DFT results

Task: estimate the WC result for Co1 Ni2 (P-3m1).
Answer: unit cell volume (3 atoms) 31.24 Å³

Task: estimate the PBEsol result for Pd5GeP (P4/mmm).
Answer: unit cell volume (7 atoms) 102.1 Å³

Task: estimate the r2SCANh result for Na1 O4 Re1 (Cmcm).
Answer: unit cell volume (24 atoms) 389.8 Å³

Q: What does HSEsol give for Ag7 Br48 Cs16 Nd8 Sn1 (Fm-3m)?
A: The unit cell volume (320 atoms) is 11740 Å³ and the volume per atom is 36.70 Å³.

Task: estimate the r2SCAN+D3(BJ) result for Ba2Ta2O7 (Imma).
Answer: unit cell volume (44 atoms) 647.4 Å³ and volume per atom 14.71 Å³

Task: estimate the r²SCAN result for SrFeO3 (R-3m).
Answer: unit cell volume (hexagonal axes, 60 atoms) 700.2 Å³

Q: What does r2SCAN+rVV10 give for Al2 La1 Ni1 (Cmcm)?
A: The unit cell volume (Z = 4) is 314.7 Å³.

Q: What does LDA give for tetragonal ZrO<sub>2</sub>?
A: The unit cell volume is 64.61 Å³ and the number of atoms in the cell is 6.